compound  space group  theory  result
tetragonal AlHg$_2$CuSe$_4$  I$\bar{4}$2m  r2SCAN  cell volume V 405.0 Å³; number of formula units Z 2
orthorhombic ZrGeO$_4$  Cmmm  SevenNet-l3i5 (machine-learned potential)  conventional cell volume 138.5 Å³; number of atoms in the cell 12
hexagonal Sn$_3$Zr$_5$  P6$_3$/mcm  MACE-MPA-0 (machine-learned potential)  unit cell volume (Z = 2) 369.7 Å³; volume per atom 23.11 Å³
Ruddlesden–Popper Hf$_2$Ba$_3$S$_7$  I4/mmm  r2SCAN  volume of the conventional unit cell 635.1 Å³; number of formula units Z 2; volume per atom 26.46 Å³
MnCo  P-6m2  SevenNet-l3i5 (machine-learned potential)  unit-cell volume 20.68 Å³; number of atoms in the cell 2
orthorhombic AuNaP  Cmce  r²SCAN+rVV10  volume of the unit cell 510.7 Å³; number of formula units Z 8
orthorhombic RbIO$_3$  Pmn2$_1$  r2SCAN  unit cell volume 187.1 Å³; number of atoms in the cell 10
monoclinic GaAlLu$_2$C$_2$  Pm  PET-MAD-S 1.6 (machine-learned potential)  unit-cell volume 90.11 Å³; number of formula units Z 1
trigonal Si$_4$BiAs$_5$  P$\bar{3}$m1  r²SCAN+rVV10  unit cell volume 486.6 Å³; number of atoms in the cell 20
orthorhombic WSeF$_2$  Cmme  r²SCAN+U+rVV10  volume of the unit cell (Z = 32) 2239 Å³
tetragonal Gd$_2$RbF$_7$  P4/mbm  PBE  unit cell volume 354.2 Å³; number of atoms in the cell 20
HfScTa2Ga2  Imma  r2SCAN  unit-cell volume (Z = 4) 454.6 Å³
CsBiTe2  R-3m  PBEsol  volume of the conventional unit cell (hexagonal axes, Z = 3) 476.8 Å³; volume per atom 39.73 Å³
tetragonal RuMnBiO$_6$  P4$_2$nm  r²SCAN+U  volume of the unit cell (Z = 2) 214.0 Å³
MoTc  Pm-3m  r2SCAN  unit cell volume (Z = 1) 30.00 Å³
rhombohedral Ni$_4$MgO$_8$  R3m  r²SCAN+U  unit cell volume (hexagonal axes) 397.4 Å³; number of formula units Z 3